Simulation summary

hybrid DFT (HSE06) predicts that the point defect H(i) in HgZnSe2 in I-42d has a charge-state transition level (1+/0) referenced to the VBM of 1.00 eV and a charge-state transition level (1+/0) under the CBM of 0.00 eV. hybrid DFT (HSE06) gives the point defect Mg(Y) in Y3IrO6 in R-3 (remark: further charges may be stable) a charge-state transition level (0/1-) referenced to the VBM of 0.71 eV and a charge-state transition level (0/1-) under the CBM of 3.14 eV. r2SCAN with HSE06 band edges predicts that the point defect Si(Ta) in B-Ta2O5 in C2/c has a charge-state transition level (3+/1-) referenced to the VBM of 1.44 eV and a charge-state transition level (3+/1-) under the CBM of 3.26 eV. r2SCAN+rVV10 with HSE06 band edges gives the point defect V(Al) in In7AlP8 in F-43m (remark: further charges may be stable) a charge-state transition level (1+/3-) referenced to the VBM of 1.09 eV and a charge-state transition level (1+/3-) under the CBM of 0.60 eV. r2SCAN with HSE06 band edges predicts that the point defect Mg(Al) in GaAl3N4 in Pm (Wyck. 1a, frac. coords. 0.5 0 0.33) (remark: further charges may be stable) has a charge-state transition level (0/1-) referenced to the VBM of 0.89 eV and a charge-state transition level (0/1-) under the CBM of 4.04 eV. r2SCAN with HSE06 band edges gives the point defect v(V) in AlVO4 in C2/m a charge-state transition level (0/1-) referenced to the VBM of 1.72 eV, a charge-state transition level (0/1-) under the CBM of 2.16 eV, a charge-state transition level (1-/2-) referenced to the VBM of 2.86 eV and a charge-state transition level (1-/2-) under the CBM of 1.01 eV. DD-RSH-CAM predicts that the point defect V(Se) in Ga2Se5 in C2/m (atomic position 4i: 0.41, 0, 0.12) (remark: By its imaginary polar vibration the perfect crystal would distort at 0 K, and these numbers are for the undistorted form) has a charge-state transition level (1-/2-) referenced to the VBM of 1.92 eV and a charge-state transition level (1-/2-) under the CBM of 0.10 eV. r2SCAN with HSE06 band edges predicts that the point defect O(F) in BaY2Si2O7F2 in P-1 (atomic position 2i: 0.35, 0.48, 0.07) has a charge-state transition level (0/1-) referenced to the VBM of 1.93 eV and a charge-state transition level (0/1-) under the CBM of 5.00 eV. hybrid DFT (HSE06) predicts that the point defect Co(Mg) in wurtzite-stannite Cu2MgSiS4 has a charge-state transition level (0/1-) referenced to the VBM of 2.01 eV and a charge-state transition level (0/1-) under the CBM of 1.05 eV. hybrid DFT (HSE06) gives N on O's site in RbZr2(PO4)3 in R-3c (site 36f at 0.05 0.21 0.2) a charge-state transition level (1+/0) referenced to the VBM of 1.59 eV, a charge-state transition level (1+/0) under the CBM of 4.73 eV, a charge-state transition level (0/1-) referenced to the VBM of 2.60 eV and a charge-state transition level (0/1-) under the CBM of 3.73 eV. r2SCAN with HSE06 band edges gives the point defect Ta(In) in double perovskite Ba2InTaO6 (remark: further charges may be stable) a charge-state transition level (3-/4-) referenced to the VBM of 5.49 eV. r2SCAN+rVV10 with HSE06 band edges predicts that As on S's site in InGeS3 in P-31m has a charge-state transition level (0/1-) referenced to the VBM of 1.05 eV and a charge-state transition level (0/1-) under the CBM of 0.86 eV. hybrid DFT (HSE06) predicts that Se vacancy in SrLaAuSe2S in Cmcm (remark: further charges may be stable) has a charge-state transition level (2+/0) referenced to the VBM of 0.66 eV and a charge-state transition level (2+/0) under the CBM of 1.43 eV. hybrid DFT (HSE06) predicts that the point defect N(Se) in Na3SiSe4 in P21/c (4e (0.48, 0.15, 0.22)) has a charge-state transition level (1+/0) referenced to the VBM of 0.06 eV, a charge-state transition level (1+/0) under the CBM of 2.67 eV, a charge-state transition level (0/1-) referenced to the VBM of 1.36 eV and a charge-state transition level (0/1-) under the CBM of 1.37 eV. r2SCAN with HSE06 band edges predicts that the point defect V(O) in H-LaBO3 in P21/m (2e (0.83, 0.25, 0.88)) has a charge-state transition level (2+/0) referenced to the VBM of 3.63 eV, a charge-state transition level (2+/0) under the CBM of 2.62 eV, a charge-state transition level (0/1-) referenced to the VBM of 5.19 eV, a charge-state transition level (0/1-) under the CBM of 1.06 eV, a charge-state transition level (1-/2-) referenced to the VBM of 5.52 eV and a charge-state transition level (1-/2-) under the CBM of 0.73 eV. r2SCAN with HSE06 band edges predicts that the point defect C(O) in AuAsO4 in C2/c (Wyckoff site 8f, x = 0.02, y = 0.23, z = 0.07) (remark: further charges may be stable) has a charge-state transition level (2+/0) referenced to the VBM of 0.76 eV and a charge-state transition level (2+/0) under the CBM of 2.95 eV.